formula  space group  functional  cell volume V (Z = 1) [Å³]
trigonal MgZn₂S₃  P3m1, #156  DFT (LDA)  118.2